DFT results

crystal	symmetry	system	theory	remark	result
Sr6Al2Sn	Immm	-	r²SCAN	-	bulk resistivity times mean free path along the axis where the product is largest 69.4 ×10⁻¹⁶ Ω m²; degree of spin polarization of the current -8 %
La2Ga2Sn	P4/mbm	-	PBEsol	-	density of states N(E) averaged over approximately EF ± 0.4 eV 0.619 states/eV per atom
In4Se3S	R3m	+2% (0001) biaxial strain	rVV10	-	lowest Γ-point phonon frequency excluding acoustic modes (imaginary reported as negative) 20.77 cm^-1
Ti8GeSi7	P-1	-	r²SCAN, Reuss's bound at 300 K	-	Reuss bulk modulus KR at 300 K (r2SCAN) 145.8 GPa
Ce3ReN6	Cmc21	-	r²SCAN	-	net spin moment with SOC 0.96 μB per formula unit
LiAsSe2	Cc	Va_Li	r²SCAN with HSE06 band edges	further charges may be stable	full width at half maximum of the emission band at 300 K for electron capture at charge 0 0.39 eV
dolomite-type BaTi(BO3)2	R-3	Be_B	r²SCAN with HSE06 band edges	further charges may be stable; The perfect crystal gains by a distortion that a defect or a carrier set off in another calculation, so it is probably unstable at 0 K, and these numbers are for the undistorted form	(0/−1) acceptor level above the valence band 1.04 eV; (0/−1) acceptor level below the conduction band 3.20 eV
Y3Bi2As	P-3m1	-	r²SCAN+rVV10	-	interband contribution to ε2 at 0.5 eV 5.1; interband contribution to ε2 at 0.75 eV 5.3; interband contribution to ε2 at 1 eV 10; interband contribution to ε2 at 1.25 eV 13; interband contribution to ε2 at 1.5 eV 11; interband contribution to ε2 at 2 eV 13
pyrochlore Mn2Sc2O7	-	Va_Sc migration, ion charge: 3, path: the easiest	r²SCAN+U on a learned potential's paths	-	migration energy barrier 2.19 eV
MnPt5Si	P4/mmm	-	r²SCAN	-	CIELAB lightness L* 81; CIELAB a* 1; yellowness (b*) 0.00; C*ab 1
RbFe(HPO3)2	P63mc	-	r²SCAN+U and HSE06	-	highest LO frequency of the IR-active modes 2560 cm^-1
BaPt	Fm-3m	-	r²SCANh	-	calculated minimum direct band gap 0.82 eV; calculated Eg (with SOC) 0.70 eV; crystallographic density Dx 8.42 g/cm3; energy relative to competing phases 133 meV atom⁻¹
CoIrPt4	C2/m	-	r²SCAN	-	calculated band-gap energy 0.00 eV
Cs2AlPu3O12	R-3m	-	r²SCAN shifted to the HSE06 gap	-	refractive index at 589 nm (E ⊥ c) 2.41; nc(589 nm) 2.22
LaCo2B2	I4/mmm	-	r²SCAN	-	Drude plasma frequency in the a direction 3.6 eV; Drude plasma energy ħω_p in the c direction 4.2 eV
NiGa2TeO6	C2/c	at 300 K	r²SCAN+U	-	frequency below which phonons contribute 50% of κL 55 cm^-1; frequency below which phonons contribute 90% of κL 146 cm^-1
Mg2FeO3	Cm	-	r²SCAN+U	-	separation of the two highest valence bands in the VBM spin channel 0.00 eV
monoclinic ZrO2	-	S_O, 4e (0.43, 0.17, 0.66)	HSE06	further charges may be stable	(+4/+2) transition level above the valence band 1.61 eV; (+4/+2) transition level below the conduction band 3.64 eV; (+2/0) transition level above the valence band 2.18 eV; (+2/0) transition level below the conduction band 3.08 eV; (0/−2) transition level above the valence band 5.25 eV; (0/−2) transition level below the conduction band 0.01 eV
BaCu2F8	C2	free holes	r²SCAN + SOC	The undoped crystal's own electrons and holes change the coefficient by 10 μV/K or more up to 10¹⁹ per cm³ at 900 K, and the second set's often at heavier doping and lower temperature too. Those values hang on the gap, and on giving electrons and holes the same relaxation time. r2SCAN usually makes a gap too narrow. HSE06 gives these bands a gap of 3.42 eV; The holes are so heavy that they may hop rather than move in bands, which the calculation assumes	S (600 K, doping 1e+18 cm⁻³) 819 μV/K; S (600 K, doping 1e+19 cm⁻³) 620 μV/K; S (600 K, doping 1e+20 cm⁻³) 422 μV/K; S (600 K, doping 1e+21 cm⁻³) 219 μV/K
YFeTeO6	P-31c	-	r²SCAN+U	-	square root of the per-axis mean-square displacement (MSD) of Y at 298 K 0.069 Å; square root of the per-axis mean-square displacement (MSD) of Fe at 298 K 0.069 Å; square root of the per-axis mean-square displacement (MSD) of Te at 298 K 0.056 Å; square root of the per-axis mean-square displacement (MSD) of O at 298 K 0.078 Å
CaNbB4	P6/mmm	C_i	r²SCAN	with the framework broken	E_bind (single C interstitial) -3.25 eV
MgNiF5	P21/c	600 K	r²SCAN+U	-	force from third-order IFCs as % of that from second-order IFCs at classical thermal displacements 25; percent 4-phonon contribution to τ⁻¹ of heat-carrying phonons 16; percentage of lattice thermal conductivity from wave-like tunnelling 43
Tl3USb3S8	R-3m	-	r²SCAN+rVV10	-	hole effective mass in the ab plane 14 m_0
LaInO3	P21/m	300 K	r²SCAN	-	median mean free path of heat-carrying phonons 45 nm; median group velocity vg of the heat carriers 2.7 km/s; median lifetime of heat-carrying phonons 16 ps
Tl2PtS2	Pbam	-	r²SCAN	-	EFG Vzz (Tl) -14.5 ×10²¹ V/m²; η of the EFG at Tl 0.06; EFG Vzz (S) -8.88 ×10²¹ V/m²; η of the EFG at S 0.43; magnitude of the S quadrupole coupling constant 14.9 MHz; position of the highest-frequency peak in the sulfur NQR spectrum 7.68 MHz
BaIn2O4	Pnma	-	r²SCAN	-	E_f -2.17 eV/atom
VNi2Al	Fm-3m	-	r²SCAN	-	density of states N(E) averaged over approximately EF ± 0.2 eV 0.830 states/eV per atom; avg. Fermi velocity vF 2.567 10⁵ m/s; isotropically averaged Drude plasma energy 3.546 eV; direction-averaged ρλ 11.24 10⁻¹⁶ Ω m²
C14H12Br2S3	P21212	-	HSE06	-	calculated minimum direct band gap 4.52 eV; calculated Eg (with SOC) 4.50 eV
NaVP2S6	Fdd2	-	r²SCAN	-	distance to the convex hull 0.0 meV atom⁻¹; cohesive energy (E_coh) 3.79 eV/atom; crystallographic density Dx 2.29 g/cm3
Al3VO7	R3	(01-12) surface	r²SCAN	may be polar	surface energy per unit area 1.28 J/m²
Mg2Au4Ga	C2/m	-	r²SCAN	-	bare Drude plasma energy 6.63 eV; lowest bare plasma energy over all polarisations 5.75 eV; position of the lowest plasmon resonance 9.96 eV; localized surface plasmon resonance quality factor −ε1/ε2 at 633 nm 0.66; solar energy absorption of an opaque layer 25 %; visible light transmittance of a 10 nm film 20 %
HP2-SiS2	-	F_S, 4e position (0.41, 0.14, 0.58), grown under conditions most conducive to this defect	r²SCAN with HSE06 band edges	-	formation energy with the Fermi level at midgap 1.63 eV